DFT results

[PBE] RhMoP (No. 189): conventional cell volume = 124.2 Å³, number of atoms in the cell = 9
[AM05] SnHgAu2SeTe3 (No. 8): conventional cell volume = 502.8 Å³, number of formula units Z = 2
[BLYP] IrNaTe2 (No. 160): conventional cell volume (hexagonal axes, Z = 3) = 338.1 Å³
[r2SCAN] Ga2RhTa (No. 123): conventional cell volume = 59.48 Å³, number of formula units Z = 1